DFT results

When SrSi7P10 (space group P1) is calculated with DFT-r2SCAN, the ε_∞ is 10.2, the ionic dielectric constant is 6.47, the refractive index is 3.19, the optical birefringence is 0.104, the sub-gap reflectivity R is 0.273 and the high-frequency polarizability α_∞ is 65.9 Å³ per formula unit.
We ran DFT-HSE06 on Ti3TeO8 (space group P2/c) and found that its ε_∞ is 5.71, its lowest optical phonon frequency at Γ is 48 cm^-1 and its highest optical phonon frequency for q → 0 including the nonanalytic term is 854 cm^-1.
In the lab, K2HfF6 (C2/c) shows a refractive index of 1.449 (monoclinic, single crystal, least principal value). We ran DFT-r2SCAN on potassium hexafluorohafnate (space group C2/c) and found that its ε_∞ is 2.22, its ionic dielectric constant is 5.53, its refractive index is 1.49, its optical birefringence is 0.027, its sub-gap reflectivity R is 0.039 and its high-frequency polarizability α_∞ is 8.82 Å³ per formula unit.
When LaYF6 (space group P42/m) is calculated with DFT-HSE06, the ε_∞ is 2.36, the refractive index is 1.54, the optical birefringence is 0.005, the sub-gap reflectivity R is 0.045 and the high-frequency polarizability α_∞ is 8.68 Å³ per formula unit.
We ran DFT-HSE06 on LiSrBS3 (space group Pnma) and found that its ε_∞ is 4.21, its refractive index is 2.05, its optical birefringence is 0.126, its sub-gap reflectivity R is 0.119 and its high-frequency polarizability α_∞ is 15.0 Å³ per formula unit.
When TaOI2 (space group C2/m) is calculated with DFT-HSE06, the ε_∞ is 6.09, the refractive index is 2.47, the optical birefringence is 0.528, the sub-gap reflectivity R is 0.179 and the high-frequency polarizability α_∞ is 16.1 Å³ per formula unit.
When BaCa6O(PO4)4 (space group R-3m) is calculated with DFT-HSE06, the ε_∞ is 2.79, the refractive index is 1.67, the optical birefringence is 0.003, the sub-gap reflectivity R is 0.063 and the high-frequency polarizability α_∞ is 32.5 Å³ per formula unit.
When zinc indium telluride (space group P-42m) is calculated with DFT-HSE06, the ε_∞ is 8.35, the refractive index is 2.89, the optical birefringence is 0.009, the sub-gap reflectivity R is 0.236 and the high-frequency polarizability α_∞ is 39.7 Å³ per formula unit.
When BaNiO2 (space group Cmcm) is calculated with r2SCAN+U, the ε_∞ is 4.58, the ionic dielectric constant is 28.0, the refractive index is 2.14, the optical birefringence is 0.329, the sub-gap reflectivity R is 0.132 and the high-frequency polarizability α_∞ is 8.16 Å³ per formula unit.
When La2ScGaO6 (space group P21/c) is calculated with DFT-HSE06, the ε_∞ is 4.33, the refractive index is 2.08, the optical birefringence is 0.033, the sub-gap reflectivity R is 0.123 and the high-frequency polarizability α_∞ is 15.8 Å³ per formula unit.
We ran DFT-HSE06 on La2AgCuO2S2 (space group P-4m2) and found that its ε_∞ is 5.89, its refractive index is 2.43, its optical birefringence is 0.117, its sub-gap reflectivity R is 0.173 and its high-frequency polarizability α_∞ is 21.2 Å³ per formula unit.
When TiVO4 (space group I41md) is calculated with r2SCAN+U and HSE06 (remark: has imaginary modes), the ε_∞ is 6.84, the refractive index is 2.61, the optical birefringence is 0.034, the sub-gap reflectivity R is 0.200, the high-frequency polarizability α_∞ is 9.59 Å³ per formula unit and the ω_LO,max is 868 cm^-1.
When Rb6Te2O9 (space group C2/c) is calculated with DFT-r2SCAN, the ε_∞ is 2.65, the ionic dielectric constant is 4.88, the refractive index is 1.63, the optical birefringence is 0.022, the sub-gap reflectivity R is 0.057 and the high-frequency polarizability α_∞ is 30.0 Å³ per formula unit.
We ran DFT-HSE06 on InGa3O6 (space group P-1) and found that its ε_∞ is 3.64, its refractive index is 1.91, its optical birefringence is 0.055, its sub-gap reflectivity R is 0.097 and its high-frequency polarizability α_∞ is 12.7 Å³ per formula unit.
We ran r2SCAN+U and HSE06 on Ba2V3O8(OH) (space group P21/m) and found that its ε_∞ is 3.66, its refractive index is 1.91, its optical birefringence is 0.080, its sub-gap reflectivity R is 0.098, its high-frequency polarizability α_∞ is 23.0 Å³ per formula unit and its ω_LO,max is 3323 cm^-1.
We ran r2SCAN and PBEsol+U on Ca2AgFeO3Se (space group P4/nmm) (remark: has imaginary modes) and found that its ε_∞ is 6.96, its refractive index is 2.64, its optical birefringence is 0.103, its sub-gap reflectivity R is 0.203, its high-frequency polarizability α_∞ is 19.1 Å³ per formula unit and its ω_LO,max is 744 cm^-1.
When Ba3Pt2ZrO9 (space group P63/mmc) is calculated with DFT-r2SCAN, the ε_∞ is 5.16, the ionic dielectric constant is 15.3, the refractive index is 2.27, the optical birefringence is 0.187, the sub-gap reflectivity R is 0.151 and the high-frequency polarizability α_∞ is 29.8 Å³ per formula unit.
We ran PBE0 on scheelite-type sodium periodate and found that its ε_∞ is 2.72.
When yttrium borate (space group Cmcm) is calculated with DFT-HSE06, the ε_∞ is 3.20, the refractive index is 1.79, the optical birefringence is 0.020, the sub-gap reflectivity R is 0.080 and the high-frequency polarizability α_∞ is 5.51 Å³ per formula unit.
When Ba2SrV2O8 (space group R3m) is calculated with DFT-HSE06, the ε_∞ is 3.53, the refractive index is 1.88, the optical birefringence is 0.009, the sub-gap reflectivity R is 0.093 and the high-frequency polarizability α_∞ is 21.7 Å³ per formula unit.
We ran DFT-HSE06 on half-Heusler ErNiSb and found that its ε_∞ is 15.0, its refractive index is 3.88, its optical birefringence is 0.000, its sub-gap reflectivity R is 0.348 and its high-frequency polarizability α_∞ is 12.1 Å³ per formula unit.
We ran DFT-r2SCAN on Zn2Ge3O8 (space group P4332) and found that its ε_∞ is 3.69, its ionic dielectric constant is 5.89, its refractive index is 1.92, its optical birefringence is 0.000, its sub-gap reflectivity R is 0.099 and its high-frequency polarizability α_∞ is 15.6 Å³ per formula unit.
When Ca3InP3 (space group Pnma) is calculated with DFT-HSE06, the ε_∞ is 7.90, the refractive index is 2.81, the optical birefringence is 0.049, the sub-gap reflectivity R is 0.226 and the high-frequency polarizability α_∞ is 28.1 Å³ per formula unit.
We ran r2SCAN+U+rVV10 shifted to the HSE06 gap on CrBr2F2 (space group Cmmm) and found that its ε_∞ is 26.0, its Δn (long-wavelength limit) is 6.709, its birefringence Δn at 589 nm is 1.829, its direct absorption onset at α = 1 μm⁻¹ is 1.07 eV and its calculated blueshift of the absorption onset from the bandgap is 0.05 eV.
When BaYAgSe3 (space group Cmcm) is calculated with r2SCANh, the ε_∞ is 6.17, the lowest optical phonon frequency at Γ is 47 cm^-1 and the highest optical phonon frequency for q → 0 including the nonanalytic term is 214 cm^-1.
When Ce(AsO4)F (space group Pnma) is calculated with DFT-r2SCAN, the ε_∞ is 4.39, the ionic dielectric constant is 12.3, the refractive index is 2.10, the optical birefringence is 0.127, the sub-gap reflectivity R is 0.125 and the high-frequency polarizability α_∞ is 13.1 Å³ per formula unit.
We ran DFT-HSE06 on ZnCoP2O7 (space group P21/c) and found that its ε_∞ is 2.92, its refractive index is 1.71, its optical birefringence is 0.027, its sub-gap reflectivity R is 0.069 and its high-frequency polarizability α_∞ is 11.3 Å³ per formula unit.
When Ag3InAl2Se6 (space group I-4) is calculated with DFT-HSE06, the ε_∞ is 6.24, the refractive index is 2.50, the optical birefringence is 0.036, the sub-gap reflectivity R is 0.183 and the high-frequency polarizability α_∞ is 46.2 Å³ per formula unit.
When C16H14K2N6O5 (space group C2) is calculated with r2SCAN and r2SCAN+rVV10, the ε_∞ is 2.68, the ionic dielectric constant is 1.12, the refractive index is 1.64, the optical birefringence is 0.136, the sub-gap reflectivity R is 0.058 and the high-frequency polarizability α_∞ is 38.0 Å³ per formula unit.
When CaRu2O6 (space group P-31m) is calculated with DFT-HSE06, the ε_∞ is 6.75, the refractive index is 2.60, the optical birefringence is 0.992, the sub-gap reflectivity R is 0.197 and the high-frequency polarizability α_∞ is 17.8 Å³ per formula unit.
We ran r2SCAN and r2SCAN+rVV10 on ZrTeSe4 (space group P2/m) and found that its ε_∞ is 14.5, its ionic dielectric constant is 45.5, its refractive index is 3.81, its optical birefringence is 1.773, its sub-gap reflectivity R is 0.341 and its high-frequency polarizability α_∞ is 31.6 Å³ per formula unit.
We ran DFT-r2SCAN on IrPTe (space group Pbca) and found that its ε_∞ is 17.4, its ionic dielectric constant is 4.20, its refractive index is 4.17, its optical birefringence is 0.460, its sub-gap reflectivity R is 0.376 and its high-frequency polarizability α_∞ is 11.5 Å³ per formula unit.